| Crystal | Theory | Remark | Result |
|---|---|---|---|
| crystalline W3ZrC4/amorphous Al2O3 interface, with 4.5 interfacial O atoms per nm² | DFT (r2SCAN) | a learned potential made the glass | work function of the metal surface exposed by separating the interface 4.824 eV |
| IrRe/amorphous HfO2 interface | DFT (r2SCAN) | a learned potential made the glass | work function of the metal surface exposed by separating the interface 4.805 eV; work per unit area to separate the interface without relaxation 2.285 J/m2 |
| largely disordered Be3Al/amorphous HfO2 interface, with 4.5 interfacial O atoms per nm² | DFT (r2SCAN) | a learned potential made the glass | work function of the metal surface exposed by separating the interface 4.352 eV |
| crystalline Ta3V/amorphous Al2O3 interface, with 7 interfacial O atoms per nm² | DFT (r2SCAN) | a learned potential made the glass | work function of the metal surface exposed by separating the interface 4.669 eV; work per unit area to separate the interface without relaxation 1.559 J/m2 |
| largely disordered Zr3Ni/amorphous ZrO2 interface, with 4.5 interfacial O atoms per nm² | DFT (r2SCAN) | a learned potential made the glass | work function of the metal surface exposed by separating the interface 3.485 eV |
| crystalline NbTaC2/amorphous ZrO2 interface, with 7 interfacial O atoms per nm² | DFT (r2SCAN) | a learned potential made the glass | work function of the metal surface exposed by separating the interface 5.491 eV |
| Ru3Lu on amorphous HfO2 | DFT (r2SCAN) | a learned potential made the glass | work function of the metal surface exposed by separating the interface 3.216 eV; work per unit area to separate the interface without relaxation 3.144 J/m2 |
| largely disordered Tl3Zr/amorphous Al2O3 interface | DFT (r2SCAN) | a learned potential made the glass | work function of the metal surface exposed by separating the interface 3.598 eV; work per unit area to separate the interface without relaxation 1.448 J/m2 |